Computed values

barium palladium gallium silicide (Ba2Pd6GaSi) in C2/m, no. 12 by r2SCAN -> Ga 4p electron count per atom (filled states) 2.3, barycentre of the filled part of the Ga 4p band referenced to the Fermi energy -2.65 eV, Si 3p electron count per atom (filled states) 2.9, barycentre of the filled part of the Si 3p band referenced to the Fermi energy -3.43 eV
thallium gold sulfide (Tl2Au4S3) in Pmmn, no. 59 by r2SCAN -> Tl 6s electron count per atom (filled states) 1.9, Tl 6s-band center vs. VBM (occupied states) -4.71 eV, Tl 6p electron count per atom (filled states) 1.1, Au 5d electron count per atom (filled states) 9.5, Au 5d-band center vs. VBM (occupied states) -3.51 eV, S 3p electron count per atom (filled states) 4.6
EuBS3O12 in C2/c by r2SCAN -> Eu 5d electron count per atom (filled states) 1.1, Eu 5d-band center vs. VBM (occupied states) -4.64 eV, Eu 4f electron count per atom (filled states) 6.2, Eu 4f-band center vs. VBM (occupied states) -1.08 eV, B 2p electron count per atom (filled states) 1.1, B 2p-band center vs. VBM (occupied states) -7.87 eV
La2CuInS5 in Cmc21 by r2SCAN -> La 5d electron count per atom (filled states) 1.7, La 4f electron count per atom (filled states) 0.2, La 4f-band center vs. VBM (occupied states) -2.38 eV, Cu 3d electron count per atom (filled states) 9.7, Cu 3d-band center vs. VBM (occupied states) -1.94 eV, In 5s electron count per atom (filled states) 0.9
Pt3GeBi2 in Cmcm, no. 63 by r2SCAN -> Pt 5d electron count per atom (filled states) 9.0, barycentre of the filled part of the Pt 5d band referenced to the Fermi energy -3.54 eV, Ge 4s electron count per atom (filled states) 1.5, barycentre of the filled part of the Ge 4s band referenced to the Fermi energy -9.24 eV, Ge 4p electron count per atom (filled states) 2.7, barycentre of the filled part of the Ge 4p band referenced to the Fermi energy -4.38 eV
SrNiZn2Ga in Imm2 by r2SCAN -> Ni 3d electron count per atom (filled states) 9.0, barycentre of the filled part of the Ni 3d band referenced to the Fermi energy -1.46 eV, Zn 3d electron count per atom (filled states) 10, barycentre of the filled part of the Zn 3d band referenced to the Fermi energy -7.42 eV, Ga 4s electron count per atom (filled states) 1.6, barycentre of the filled part of the Ga 4s band referenced to the Fermi energy -6.46 eV
strontium lanthanum protactinium phosphide (Sr2LaPaP4) in P2/m, no. 10 by r2SCAN+rVV10 -> La 5d electron count per atom (filled states) 2.0, La 4f electron count per atom (filled states) 0.2, La 4f-band center vs. VBM (occupied states) -1.05 eV, Pa 6d electron count per atom (filled states) 2.9, Pa 5f electron count per atom (filled states) 1.6, Pa 5f-band center vs. VBM (occupied states) -1.02 eV
C4H13GaN2 in P-1, no. 2 by r2SCAN+rVV10 -> N 2p electron count per atom (filled states) 3.5, N 2p-band center vs. VBM (occupied states) -4.07 eV, H 1s electron count per atom (filled states) 0.7, H 1s-band center vs. VBM (occupied states) -5.51 eV, Ga 4s electron count per atom (filled states) 0.8, Ga 4s-band center vs. VBM (occupied states) -5.96 eV